La4Ni3O10 (space group No. 139) by r²SCAN (remark: the magnetic order is undecided) → net moment 0.90 μB/formula unit